First-principles data

We ran GGA-PBEsol on Sr₄GaSi₃ (Pmm2, no. 25) and found that its resistivity times mean free path is 43.8 10⁻¹⁶ Ω m², its resistivity times mean free path, along the best axis is 28.9 10⁻¹⁶ Ω m², its resistivity times mean free path, along the worst axis is 230.6 10⁻¹⁶ Ω m² and its spin polarisation of the current, negative for the minority spin is 0.00 %.
We ran r2SCAN+rVV10 on Y₂Rh₃Sn₅ (Cmc2₁, no. 36) and found that its resistivity times mean free path is 23.0 10⁻¹⁶ Ω m², its resistivity times mean free path, along the best axis is 10.7 10⁻¹⁶ Ω m², its resistivity times mean free path, along the worst axis is 94.9 10⁻¹⁶ Ω m² and its spin polarisation of the current, negative for the minority spin is 0.00 %.